Calculated properties

Q: What does SevenNet-0 (machine-learned potential) give for Sc2SnO5 in Cmcm?
A: The volume of the conventional unit cell is 441.0 Å³ and the number of atoms in the cell is 32.

Task: estimate the r2SCAN result for rock salt SnSe.
Answer: cell volume (Z = 4) 217.6 Å³

Task: estimate the PBEsol result for Na2GeClBr3 in No. 71.
Answer: cell volume (Z = 2) 415.5 Å³

Task: estimate the r2SCAN result for Ag3PO4 in No. 215.
Answer: volume of the conventional unit cell 114.3 Å³ and number of formula units Z 1

Task: estimate the PBEsol result for Ga8N2As3PSb2 in No. 5.
Answer: volume of the conventional unit cell (32 atoms) 638.9 Å³

Q: What does r2SCAN give for Al4Be20RuCo4Si in No. 160?
A: The unit-cell volume (hexagonal axes) is 797.4 Å³ and the number of atoms in the cell is 90.

Task: estimate the PBEsol result for PbH2 in No. 136.
Answer: unit-cell volume 92.31 Å³ and number of formula units Z 2

Q: What does PBE give for AlGa3InY3N8 in No. 6?
A: The unit cell volume is 232.4 Å³, the number of formula units Z is 1 and the volume per atom is 14.53 Å³.

Task: estimate the MS1 result for AlW in No. 221.
Answer: cell volume V 29.95 Å³ and number of atoms in the cell 2

Task: estimate the AM05 result for AlIn2Hf3 in No. 123.
Answer: volume of the unit cell 119.4 Å³ and number of formula units Z 1

Q: What does r²SCAN+rVV10 give for CoRbCs2Cl6 in No. 225?
A: The unit cell volume (40 atoms) is 1181 Å³ and the volume per atom is 29.53 Å³.

Task: estimate the r2SCAN result for Re4TiSc in No. 216.
Answer: unit cell volume (24 atoms) 399.3 Å³

Task: estimate the r²SCAN+rVV10 result for PrSeBr in P21/c.
Answer: volume of the unit cell (Z = 4) 373.8 Å³

Task: estimate the SevenNet-0+D3(BJ) (machine-learned potential) result for BaAgSb in P63/mmc.
Answer: unit-cell volume (6 atoms) 185.3 Å³

Q: What does HSE06 give for wurtzite GaAs in P63mc?
A: The volume of the conventional unit cell (Z = 2) is 91.76 Å³.

Task: estimate the HSE06 result for Be2MgTe3 in No. 36.
Answer: unit cell volume (Z = 4) 615.6 Å³ and volume per atom 25.65 Å³